Calculated properties

ordered In0.25Ga0.75P0.5As0.5 (R3m) was studied in GGA-PBEsol (remark: without LO-TO splitting), where its highest zone-center phonon frequency equals 356 cm⁻¹.

CaSnN2 (I-42d) was studied in PET-OMat-S (machine-learned potential) (remark: doubtful: it relaxed to a cell whose proportions differ from the given one's by over 8%; without LO-TO splitting), where its highest zone-center phonon frequency equals 615 cm⁻¹.

Cu2HgSnSTe3 (Cm) was studied in PET-OMAD-S (machine-learned potential) (remark: without LO-TO splitting), where its highest zone-center phonon frequency equals 288 cm⁻¹.

Sr2BiZrO6 (P21/c) was studied in r²SCAN (remark: has imaginary modes; without LO-TO splitting), where its highest zone-center phonon frequency equals 680 cm⁻¹.

Within PET-OMAD-S (machine-learned potential), NbZr5C6 (P-3m1) (on the lattice of NbTi5C6) (remark: without LO-TO splitting) is found to have a highest zone-center phonon frequency of 846 cm⁻¹.

Within r²SCAN, cubic double perovskite Ba2ScTaO6 (remark: without LO-TO splitting) is found to have a highest zone-center phonon frequency of 812 cm⁻¹.

Within r²SCAN+rVV10, SrYScTe4 (P2/m) (remark: without LO-TO splitting) is found to have a highest zone-center phonon frequency of 226 cm⁻¹.

Within PET-OMat-S (machine-learned potential), TaVW6 (Cmmm) (remark: without LO-TO splitting) is found to have a highest zone-center phonon frequency of 276 cm⁻¹.

KHgBr3 (Pm-3m) was studied in PET-MAD-S 1.6 (machine-learned potential) (remark: without LO-TO splitting), where its highest zone-center phonon frequency equals 159 cm⁻¹.

V2Sn (I4/mmm) (+2% biaxial strain in the (100) plane) was studied in HSE (remark: without LO-TO splitting), where its highest zone-center phonon frequency equals 307 cm⁻¹.

Sc4SnSe3 (Cmmm) was studied in HISS (remark: without LO-TO splitting), where its highest zone-center phonon frequency equals 262 cm⁻¹.

Sc3Pd2Hg (P4/mmm) was studied in GGA-PBEsol (remark: without LO-TO splitting), where its highest zone-center phonon frequency equals 233 cm⁻¹.

Within r²SCAN+rVV10, Cs2KBP2 (C2/m) (remark: without LO-TO splitting) is found to have a highest zone-center phonon frequency of 1140 cm⁻¹.

Within r²SCAN+rVV10, Ni2SbTe2 (P63/mmc) (remark: without LO-TO splitting) is found to have a highest zone-center phonon frequency of 225 cm⁻¹.

ZrSn2GeO8 (I-4) was studied in GGA-PBEsol (remark: without LO-TO splitting), where its highest zone-center phonon frequency equals 727 cm⁻¹.

ZrScAg8 (P4/m) was studied in MACE-MPA-0 (machine-learned potential) (remark: without LO-TO splitting), where its highest zone-center phonon frequency equals 176 cm⁻¹.